Simulation summary

Ru2SeS3 (space group P2_1) | r2SCAN+SOC (remark: The undoped crystal's own electrons and holes change the coefficient by 10 μV/K or more up to 10¹⁸ per cm³ at 600 K and up to 10²⁰ at 900 K, and the second set's often at heavier doping and lower temperature too. Those values, of which some even have their sign reversed, hang on the gap, and on giving electrons and holes the same relaxation time. r2SCAN usually makes a gap too narrow. HSE06 gives these bands a gap of 1.45 eV) | Seebeck coefficient along the maximum-conductivity direction at zero doping and T = 600 K -463 μV/K | Seebeck coefficient along the maximum-conductivity direction at zero doping and T = 900 K -316 μV/K | thermoelectric power of the undoped crystal along its second-best conducting axis at 600 K -434 μV/K | thermoelectric power of the undoped crystal along its second-best conducting axis at 900 K -294 μV/K | undoped Seebeck coefficient along the third-best conducting direction at 600 K -409 μV/K | undoped Seebeck coefficient along the third-best conducting direction at 900 K -278 μV/K
manganese iron fluoride (MnFe3F10) (space group P2/c) | r2SCAN+U | net magnetic moment μ 0.0 Bohr magnetons per atom
half-Heusler ScNiSb | r2SCAN meta-GGA | distance to the convex hull 0.0 meV atom⁻¹ | energy of cohesion 4.73 eV atom⁻¹ | mass density 6.67 g/cc | formation energy with SOC -0.983 eV atom⁻¹
SrSnO3/LaAl0.75Lu0.25O3 heterojunction on a (001) GdScO3 substrate | a dielectric-dependent hybrid+SOC (remark: this method failed a lab check: barrier for electrons) | conduction band lineup (LaAl0.75Lu0.25O3 measured from SrSnO3) 2.567 eV
BaAuNiSn2 intermetallic (space group P4/nmm), (100) facet, 9.4 Å slab | DFT-LDA | vacuum work function 3.9 eV
β-MoB, +2.4% biaxial strain parallel to (100) | DFT (PBEsol) | lowest zone-centre optic mode frequency (negative when imaginary) 196.3 cm⁻¹
barium cobalt antimonide (BaCo4Sb12) (space group Im-3) | r2SCAN+SOC | μ₀M_spin 0.06 T
Li2BiSbSe4 (space group P2/m) | r2SCAN+rVV10 | net magnetic moment μ 0.0 Bohr magnetons per atom
barium titanium vanadium oxide (BaTiV2O8) (space group P-3m1), hole carriers | r2SCAN+SOC | peak relaxation-time-normalized power factor at 300 K 8.1 ×10¹⁰ W/(m K² s) | peak relaxation-time-normalized power factor at 600 K 18 ×10¹⁰ W/(m K² s) | peak relaxation-time-normalized power factor at 900 K 29 ×10¹⁰ W/(m K² s)
Gd3HfO (space group P-4m2) | HSEsol | calculated VBM–CBM gap 0.0 eV
FrAm(PO4)2 (space group C2/m) | r2SCAN meta-GGA | local magnetic moment on Am 4.15 μB
Ba2MnB6O12 (space group R-3) | r2SCAN+U | bulk modulus divided by modulus of rigidity 2.21 | longitudinal sound velocity 5.17 km s⁻¹ | shear sound velocity 2.75 km s⁻¹ | average elastic wave velocity vm 3.07 km s⁻¹ | T_Debye 402 K | lower limit of lattice thermal conductivity 1.1 W/(m·K)
TlSb3F18 (space group P-3) | r2SCAN+rVV10 | single-crystal elastic constant C15 -3.5 GPa
SrNdCuS3 (space group Pnma), (101) surface, ending in Cu over S and S | r2SCAN meta-GGA (remark: 4f levels left out) | calculated band gap at the surface 0.49 eV
Ti3MoAl2 intermetallic (space group P-3m1) | r2SCAN meta-GGA | net magnetic moment μ 0.0 Bohr magnetons per atom
BaSrCl2F2 (space group P4mm) | r2SCAN meta-GGA | Sr–F nearest-neighbor distance 2.52 angstrom | Ba–F nearest-neighbor distance 2.63 angstrom | Sr–Cl nearest-neighbor distance 3.12 angstrom